NbMoNi14 (space group P4/mmm); r2SCAN; average Bader volume of Nb: 11.8 Å3; average Bader volume of Mo: 12.7 Å3; average Bader volume of Ni: 11.0 Å3
CsLiBaF4 (space group Cmcm); r2SCAN; average Bader volume of Cs: 30.1 Å3; average Bader volume of Li: 3.1 Å3; average Bader volume of Ba: 24.4 Å3; average Bader volume of F: 15.3 Å3
NaSi (space group C2/c); r2SCAN; average Bader volume of Na: 10.7 Å3; average Bader volume of Si: 36.6 Å3
Ca3NiAg (space group No. 11); r2SCAN; average Bader volume of Ca: 17.5 Å3; average Bader volume of Ni: 30.2 Å3; average Bader volume of Ag: 51.8 Å3
NbOBr2Cl (space group No. 5); r2SCAN+rVV10; average Bader volume of Nb: 11.0 Å3; average Bader volume of O: 14.8 Å3; average Bader volume of Br: 34.1 Å3; average Bader volume of Cl: 30.6 Å3
Ba3Rh2In3 (space group No. 63); r2SCAN; average Bader volume of Ba: 30.2 Å3; average Bader volume of Rh: 28.8 Å3; average Bader volume of In: 31.5 Å3
NaAgMgI4 (space group No. 74); r2SCAN+rVV10; average Bader volume of Na: 9.5 Å3; average Bader volume of Ag: 25.6 Å3; average Bader volume of Mg: 6.8 Å3; average Bader volume of I: 49.1 Å3
BaSrRhO3 (space group No. 12); r2SCAN; average Bader volume of Ba: 23.1 Å3; average Bader volume of Sr: 16.3 Å3; average Bader volume of Rh: 17.0 Å3; average Bader volume of O: 13.5 Å3
CrGePO (space group No. 129); r2SCAN; average Bader volume of Cr: 12.6 Å3; average Bader volume of Ge: 17.7 Å3; average Bader volume of P: 23.9 Å3; average Bader volume of O: 14.8 Å3
defect chalcopyrite zinc thiogallate; r2SCAN; average Bader volume of Zn: 13.2 Å3; average Bader volume of Ga: 12.4 Å3; average Bader volume of S: 27.1 Å3
Ni3CuZn4 (space group I4/mmm); r2SCAN; average Bader volume of Ni: 12.2 Å3; average Bader volume of Cu: 12.1 Å3; average Bader volume of Zn: 11.4 Å3
Ac2In(SH)S4 (space group No. 36); r2SCAN; average Bader volume of In: 17.0 Å3; average Bader volume of Ac: 23.9 Å3; average Bader volume of H: 6.0 Å3; average Bader volume of S: 28.5 Å3
Ti3GeO (space group No. 63); r2SCAN; average Bader volume of Ti: 11.3 Å3; average Bader volume of Ge: 22.2 Å3; average Bader volume of O: 10.3 Å3
K4Sr2TiP4 (space group No. 9); r2SCAN+rVV10; average Bader volume of K: 23.2 Å3; average Bader volume of Sr: 21.4 Å3; average Bader volume of Ti: 11.2 Å3; average Bader volume of P: 43.3 Å3
Y2Ta2GeSi (space group No. 99); r2SCAN; average Bader volume of Y: 17.3 Å3; average Bader volume of Ta: 18.1 Å3; average Bader volume of Ge: 27.5 Å3; average Bader volume of Si: 27.1 Å3
ScRhCuAu (space group Pmmm); r2SCAN; average Bader volume of Sc: 9.6 Å3; average Bader volume of Rh: 18.3 Å3; average Bader volume of Cu: 12.7 Å3; average Bader volume of Au: 20.3 Å3
La3Zn2Al (space group No. 164); r2SCAN; average Bader volume of La: 25.8 Å3; average Bader volume of Zn: 26.7 Å3; average Bader volume of Al: 31.0 Å3
Ti3V2P3 (space group P63/mcm); r2SCAN; average Bader volume of Ti: 10.9 Å3; average Bader volume of V: 9.9 Å3; average Bader volume of P: 18.6 Å3
Y3Rh9Ga3Si2 (space group No. 189); r2SCAN; average Bader volume of Y: 13.6 Å3; average Bader volume of Rh: 18.6 Å3; average Bader volume of Ga: 12.8 Å3; average Bader volume of Si: 10.0 Å3
CaSc4In5 (space group No. 123); r2SCAN; average Bader volume of Ca: 15.3 Å3; average Bader volume of Sc: 13.6 Å3; average Bader volume of In: 33.0 Å3
cubic spinel cadmium chromite; r2SCAN+U; average Bader volume of Cd: 16.2 Å3; average Bader volume of Cr: 8.0 Å3; average Bader volume of O: 12.0 Å3
Li2MnSnBr6 (space group No. 146); r2SCAN+U+rVV10; average Bader volume of Li: 3.9 Å3; average Bader volume of Mn: 12.5 Å3; average Bader volume of Sn: 23.4 Å3; average Bader volume of Br: 36.5 Å3
Ti9SnO20 (space group No. 12); r2SCAN; average Bader volume of Ti: 6.9 Å3; average Bader volume of Sn: 9.6 Å3; average Bader volume of O: 12.3 Å3
Sr3In3Ga8 (space group No. 71); r2SCAN; average Bader volume of Sr: 19.5 Å3; average Bader volume of In: 27.1 Å3; average Bader volume of Ga: 22.9 Å3